Compound; Symmetry; Method; Result
Al4 As1 N3; Pmm2; PET-MAD-S 1.6 (machine-learned potential); "volume of the conventional unit cell (8 atoms) 101.4 Å³; volume per atom 12.68 Å³"
ordered K₀.₅Rb₀.₅Au; P4/mmm; r²SCAN+D3(BJ); "volume of the conventional unit cell 123.6 Å³; number of atoms in the cell 4"
WC2; R-3m; DFT (r2SCAN); "volume of the conventional unit cell (hexagonal axes) 76.95 Å³; number of formula units Z 3"
CaLaY2Te4; P2/m; r²SCAN+rVV10; "volume of the conventional unit cell 245.8 Å³; number of formula units Z 1; volume per atom 30.72 Å³"
hcp Cd; P63/mmc; DFT (LDA); volume of the conventional unit cell (2 atoms) 38.91 Å³
Rb3NiH6; Fm-3m; BLYP; volume of the conventional unit cell (Z = 4) 707.2 Å³
mercury zinc selenide (Hg₃ZnSe₄); I4̄2m; PET-MAD-S 1.6 (machine-learned potential); "volume of the conventional unit cell 444.6 Å³; number of formula units Z 2"
antiperovskite Ca₃SnO; Pm3̄m; DFT (PBEsol); "volume of the conventional unit cell 108.8 Å³; number of formula units Z 1"
calcium aluminum tantalum oxide (Ca₂AlTaO₆); R3̄; MS0; volume of the conventional unit cell (hexagonal axes, 30 atoms) 335.8 Å³
magnesium tungsten nitride (MgWN₂); P2₁/m; hybrid DFT (HSE06); "volume of the conventional unit cell (8 atoms) 79.20 Å³; volume per atom 9.900 Å³"
C1 Mo1 N1 Ta1; P3̄m1; DFT (PBEsol); volume of the conventional unit cell (Z = 2) 84.13 Å³
tantalum boride (TaB₄); P6₃/mmc; DFT (PBEsol); "volume of the conventional unit cell 86.16 Å³; number of formula units Z 2"
Hg3 S1 Se1; P2₁/m; r²SCAN+rVV10; "volume of the conventional unit cell 275.6 Å³; number of atoms in the cell 10"
GdRu2Si2; I4/mmm; HISS; volume of the conventional unit cell (Z = 2) 164.9 Å³
B3 La1 O6; C2/c; DFT (r2SCAN); "volume of the conventional unit cell 422.4 Å³; number of atoms in the cell 40"
Al3 As7 B2 In2; R3m; DFT (r2SCAN); "volume of the conventional unit cell (hexagonal axes) 918.1 Å³; number of formula units Z 3"
magnesium cobalt palladium carbide (Mg₂Co₃Pd₃C₂); P4̄m2; MACE-MPA-0 (machine-learned potential); "volume of the conventional unit cell 123.1 Å³; number of atoms in the cell 10"
gallium tin arsenide (GaSn₂As); I4̄2d; DFT (PBEsol); volume of the conventional unit cell (16 atoms) 462.1 Å³
Hf4 N2 P1 Sn1; P6̄m2; DFT (r2SCAN); volume of the conventional unit cell (8 atoms) 125.1 Å³
Cd5 S2 Te4 Zn1; P3m1; AM05; "volume of the conventional unit cell (12 atoms) 357.6 Å³; volume per atom 29.80 Å³"
tantalum ruthenium germanide (TaRu₄Ge₃); I4/mmm; GAM; volume of the conventional unit cell (16 atoms) 226.9 Å³
LiRh4In5; P4/m; r²SCAN+rVV10; volume of the conventional unit cell (10 atoms) 167.7 Å³
perovskite SrTaNO2; I4/mcm; DFT (PBE); "volume of the conventional unit cell (20 atoms) 263.0 Å³; volume per atom 13.15 Å³"
Nb1 O8 Ta1 V1 W1; Imm2; DFT (PBEsol); volume of the conventional unit cell (24 atoms) 262.3 Å³